compound, symmetry, functional, result
BaNbO3, P63/mmc, r2SCAN, energy above hull 79 meV/atom; cohesive energy 6.44 eV/atom; density 6.35 g/cm³
orthorhombic Cs2Au2GeS4, Fddd, r²SCAN+rVV10, energy above hull 0.0 meV/atom; cohesive energy 3.67 eV/atom; density 5.55 g/cm³; formation energy with spin-orbit coupling -0.823 eV/atom
tetragonal Sr2MnNbO6, I4/mmm, r²SCAN+U, energy above hull 8 meV/atom; density 5.53 g/cm³
tetragonal GaTiSbO6, P42nm, r2SCAN, energy above hull 12 meV/atom; cohesive energy 5.31 eV/atom; density 5.81 g/cm³; formation energy with spin-orbit coupling -2.291 eV/atom
hexagonal Ba3LuRuIrO9, P63mc, r2SCAN, energy above hull 2 meV/atom; cohesive energy 5.74 eV/atom; density 7.95 g/cm³; formation energy with spin-orbit coupling -2.459 eV/atom
triclinic Bi4Nb2O11, P-1, r2SCAN, energy above hull 0.0 meV/atom; cohesive energy 5.14 eV/atom; density 8.02 g/cm³; formation energy with spin-orbit coupling -1.898 eV/atom
rhombohedral Li2AcPuO6, R-3, r²SCAN+U, energy above hull 33 meV/atom; density 6.91 g/cm³
orthorhombic Ba3Sn2O7, Cmmm, r²SCAN+rVV10, energy above hull 81 meV/atom; cohesive energy 5.36 eV/atom; density 6.86 g/cm³; formation energy with spin-orbit coupling -2.557 eV/atom
orthorhombic Rb2PH, Pnma, r²SCAN+rVV10, energy above hull 0.0 meV/atom; cohesive energy 2.33 eV/atom; density 2.54 g/cm³
rhombohedral CsTlO2, R-3m, r2SCAN, energy above hull 26 meV/atom; cohesive energy 3.16 eV/atom; density 8.37 g/cm³; formation energy with spin-orbit coupling -1.025 eV/atom
RaPb4S5, Immm, r²SCAN+rVV10, energy above hull 23 meV/atom; cohesive energy 3.92 eV/atom; density 7.19 g/cm³; formation energy with spin-orbit coupling -0.874 eV/atom
rhombohedral KAsP2O8, R-3, r2SCAN, energy above hull 0.0 meV/atom; cohesive energy 4.82 eV/atom; density 3.23 g/cm³
rhombohedral C20H24, R-3, r²SCAN+rVV10, energy above hull 116 meV/atom; cohesive energy 4.84 eV/atom; density 1.14 g/cm³
Sr4Si2O7F2, P21/c, r2SCAN, energy above hull 0.0 meV/atom; cohesive energy 6.02 eV/atom; density 3.95 g/cm³
cubic AgAlCr4Se8, F-43m, r2SCAN, energy above hull 0.0 meV/atom; cohesive energy 3.72 eV/atom; density 5.38 g/cm³
monoclinic BaMnCl5, Cc, r²SCAN+U+rVV10, energy above hull 12 meV/atom; density 3.54 g/cm³
CdNpO2(TeO3)2, C2/m, r²SCAN+rVV10, energy above hull 32 meV/atom; cohesive energy 4.65 eV/atom; density 6.69 g/cm³; formation energy with spin-orbit coupling -1.814 eV/atom
monoclinic RbCoZrSe3, P21/m, r²SCAN+rVV10, energy above hull 0.0 meV/atom; cohesive energy 4.59 eV/atom; density 5.08 g/cm³
triclinic C13H12N4O2S2, P-1, r²SCAN+rVV10, energy above hull 303 meV/atom; cohesive energy 4.87 eV/atom; density 1.63 g/cm³
tetragonal K4SiS4, P42/nmc, r²SCAN+rVV10, energy above hull 20 meV/atom; cohesive energy 3.68 eV/atom; density 2.08 g/cm³
monoclinic SbO2F, C2/c, r2SCAN, energy above hull 40 meV/atom; cohesive energy 3.96 eV/atom; density 5.70 g/cm³; formation energy with spin-orbit coupling -1.677 eV/atom
Al(OH)2Br·2H2O, C2/c, r²SCAN+rVV10, energy above hull 3 meV/atom; cohesive energy 4.05 eV/atom; density 2.28 g/cm³
tetragonal Cs2SeI2Br4, I4/mmm, r²SCAN+rVV10, energy above hull 15 meV/atom; cohesive energy 2.47 eV/atom; density 4.63 g/cm³; formation energy with spin-orbit coupling -1.009 eV/atom
orthorhombic GdLu7O12, I212121, r2SCAN, energy above hull 5 meV/atom; cohesive energy 7.26 eV/atom; density 9.26 g/cm³
monoclinic PbYF5, C2/c, r2SCAN, energy above hull 20 meV/atom; cohesive energy 5.28 eV/atom; density 6.63 g/cm³; formation energy with spin-orbit coupling -3.605 eV/atom
monoclinic Rb2SrThSe4, P2/m, r²SCAN+rVV10, energy above hull 1 meV/atom; cohesive energy 4.56 eV/atom; density 5.01 g/cm³; formation energy with spin-orbit coupling -1.966 eV/atom
monoclinic Mn(SO4)(OH)·2H2O, P21/c, r²SCAN+U+rVV10, energy above hull 0.0 meV/atom; density 2.68 g/cm³
orthorhombic TlAgF4, Cmmm, r2SCAN, energy above hull 44 meV/atom; cohesive energy 3.11 eV/atom; density 6.43 g/cm³; formation energy with spin-orbit coupling -1.679 eV/atom
monoclinic CdPu4O12, C2/m, r2SCAN, energy above hull 101 meV/atom; cohesive energy 5.41 eV/atom; density 7.59 g/cm³; formation energy with spin-orbit coupling -2.657 eV/atom
CsCaGaS3, Cmcm, r²SCAN+rVV10, energy above hull 59 meV/atom; cohesive energy 4.17 eV/atom; density 3.38 g/cm³
trigonal AcCoRhO6, P312, r²SCAN+U, energy above hull 73 meV/atom; density 6.80 g/cm³; formation energy with spin-orbit coupling -1.719 eV/atom
monoclinic NaTl2PaTe4, P2/m, r²SCAN+rVV10, energy above hull 8 meV/atom; cohesive energy 3.62 eV/atom; density 7.09 g/cm³; formation energy with spin-orbit coupling -0.760 eV/atom